Computed values

triclinic SrMgCr(PO4)2 (space group P-1, No. 2), at 300 K; r²SCAN+U; CV/V 2.37 MJ/(m³ K)
Fe(SO4)F (space group C2/c), at 300 K; r²SCAN+U; CV/V 2.35 MJ/(m³ K)
monoclinic RbGaCr2O8 (space group C2/m, No. 12), at 300 K; r2SCAN meta-GGA; CV/V 1.94 MJ/(m³ K)
rhombohedral MgCN2 (space group R-3m, No. 166), at 300 K; r2SCAN meta-GGA; CV/V 2.45 MJ/(m³ K)
tetragonal Sc2MoO6 (space group P4_2/mnm, No. 136), at 300 K; r2SCAN meta-GGA; CV/V 2.69 MJ/(m³ K); cubic-to-harmonic force ratio in percent at classical thermal displacements 15
triclinic ZnMoO4, at 300 K; r2SCAN meta-GGA; CV/V 2.18 MJ/(m³ K)
Mg3Si2O5(OH)4 (space group P31m), at 300 K; r²SCAN+rVV10; CV/V 2.55 MJ/(m³ K)
trigonal RbCr(SO4)2 (space group P-3, No. 147), at 600 K; r²SCAN+U; CV/V 2.55 MJ/(m³ K)